Calculated properties

compound & symmetry & functional & bulk modulus B0 [GPa] \\
\hline
Mn4FeGe3 & P6322 & r²SCAN & 112 \\
Sn3SeS3 & P21/m, #11 & r²SCAN+rVV10 & 25 \\